Within HSE06 hybrid DFT, TlAlI₄ in P2₁/c is found to have a calculated smallest valence-to-conduction band separation at the same k-point of 4.35 eV, a calculated E_g (with SOC) of 3.65 eV and a calculated smallest same-k valence-to-conduction gap with SOC of 3.74 eV.
Within r2SCAN meta-GGA, WNi4Pt4 in I4/mmm is found to have a bare plasma frequency ω_pl of 4.43 eV, a Fermi velocity v_F (rms) of 3.20 ×10⁵ m/s, a product of resistivity and mean free path of 9.55 ×10⁻¹⁶ Ω m², a lowest Drude plasma frequency of 3.98 eV, a largest principal value of ω_p of 4.64 eV and a product of resistivity and electron mean free path along the most favourable axis of 8.81 ×10⁻¹⁶ Ω m².
Fm-3m TaN(100) on I4/mcm Mo2B(101) was studied in r²SCAN+rVV10, where its work of separation per unit area equals 4.08 J/m^2, its minimum interfacial distance equals 2.05 Å and its Φ(film) − Φ(substrate) equals -1.30 eV.
Ba₂CuNiGe₆ in Amm2 (at 2 GPa) was studied in DFT (PBEsol), where its near-Fermi-level density of states (DOS, window half-width ≈ 0.2 eV) equals 0.321 states/eV per atom.